O3-NaRhO2, point defect F_O / r2SCAN with HSE06 band edges / zero phonon line (hole capture at charge 0) 1.80 eV / relaxation energy (hole capture at charge 0) 0.43 eV / mean phonon energy (hole capture at charge 0) 45 meV / lower bound on the Huang Rhys factor (hole capture at charge 0) 9.4 / classical barrier to nonradiative capture (hole capture at charge 0) 1.11 eV / emission peak if radiative (hole capture at charge 0) 1.37 eV